Q: What does r2SCAN+D4 give for monoclinic N3S4Br [No. 11]?
A: The unit cell volume is 345.1 Å³ and the number of formula units Z is 2.

Task: estimate the DFT-HSE06 result for triclinic Cs3RbTlBr5 [No. 1].
Answer: unit cell volume 461.7 Å³, number of atoms in the cell 10 and volume per atom 46.17 Å³

Q: What does PET-OMAD-S (machine-learned potential) give for monoclinic BiSb3O8 [No. 5]?
A: The volume of the unit cell is 309.5 Å³ and the number of formula units Z is 2.

Task: estimate the DFT-r2SCAN result for rhombohedral Y2OSeF2 [No. 166].
Answer: unit cell volume (hexagonal axes, 36 atoms) 561.4 Å³ and volume per atom 15.59 Å³

Task: estimate the Tersoff (force field) result for orthorhombic GeSi2 [No. 44].
Answer: volume of the conventional unit cell 250.2 Å³ and number of atoms in the cell 12

Q: What does MACE-MPA-0+D3(BJ) (machine-learned potential) give for monoclinic Sr2ZrPbO6 [No. 12]?
A: The unit cell volume (20 atoms) is 290.9 Å³.

Task: estimate the DFT-HSE06 result for tetragonal LuSnO [No. 129].
Answer: volume of the unit cell (Z = 2) 116.3 Å³ and volume per atom 19.39 Å³

Task: estimate the DFT-PBE result for K2CoAs2 [Cmcm].
Answer: unit cell volume (Z = 4) 548.4 Å³ and volume per atom 27.42 Å³